Simulation summary

ordered InAs0.875Sb0.125 (P-4m2, no. 115), biaxially strained by +1.2% in the (001) plane
functional: HSE12
volume: 29 Å³/atom

ordered Ba0.2Ca0.8Se (C2/m, no. 12), valence-band holes
functional: r2SCAN with spin–orbit coupling
Seebeck coefficient at 300 K (doping 1e+18 per cm³): 496 μV/K
Seebeck coefficient at 300 K (doping 1e+19 per cm³): 301 μV/K
Seebeck coefficient at 300 K (doping 1e+20 per cm³): 127 μV/K
Seebeck coefficient at 300 K (doping 1e+21 per cm³): 33 μV/K

Mn2FeGe3 (Cmmm), neutral Ge-on-Fe antisite, 36-atom cell
functional: r²SCAN
density of states within about 0.4 eV of the Fermi level: 0.469 states/eV per atom
spin polarisation near the Fermi level: 0.69 %
net spin moment of the cell: 35.78 μB
largest spin moment on one atom: 2.611 μB

CH3KO4S (P2_1/c, no. 14)
functional: r2SCAN+rVV10
field gradient Vzz (S): 6.03 ×10²¹ V/m²
field gradient's asymmetry (S): 0.12
quadrupole coupling size (S): 10.1 MHz
highest NQR line (S): 5.07 MHz

La6Al2O (Fm-3m, no. 225)
functional: r²SCAN
electrons outside the atoms per formula unit: 0.38

strontium molybdate(IV) (SrMoO3) (C2/m, no. 12)
functional: r2SCAN+U shifted to the HSE06 gap
refractive index at long wavelengths: 2.86
electronic permittivity: 8.20
birefringence at long wavelengths: 1.236
birefringence at 589 nm: 1.978
onset of direct absorption at 1 per μm: 1.28 eV

Ca4Se3 (R-3m, no. 166), biaxially strained by +0.5% in the (11-20) plane
functional: PET-OMAD-S (machine-learned potential)
volume: 28 Å³/atom

W2N3 (Cm)
functional: r2SCAN+DMFT at 600 K
magnetic ions' share of the states at the poorer edge of the gap by DMFT, taken as 0 if there is no gap or a wide band sets it: 0.00 %

Sc2MgAu3 (P-3m1, no. 164)
functional: r²SCAN
states at Fermi level with spin-orbit coupling: 0.48 per eV per atom

Fr2CaCl4 (I4/mmm)
functional: r2SCAN+rVV10
volume: 36 Å³/atom

Sc8PdCu2 (C2/m, no. 12)
functional: r²SCAN
quadrupole coupling size (Cu): 21.7 MHz
highest NQR line (Cu): 11.3 MHz

Mo2CuAl9 (P312, no. 149)
functional: r2SCAN+rVV10
density of states within about 0.4 eV of the Fermi level: 0.455 states/eV per atom

K3Pt2O4 (Cmcm, no. 63)
functional: r²SCAN
energy of formation: -1.2 eV/atom

Au4BiSb3 (Pm-3m, no. 221)
functional: r²SCAN
volume: 24 Å³/atom

ordered PbZr0.5Ti0.5O3 (P4mm, no. 99), antisite Pb on the Zr sublattice (PbZr)
functional: r2SCAN with HSE06 band edges
emission width at 300 K (hole capture at charge -2): 0.60 eV

C12H20ClN5 (P-1, no. 2)
functional: r2SCAN with spin–orbit coupling
r2SCAN gap with the coupling: 4.01 eV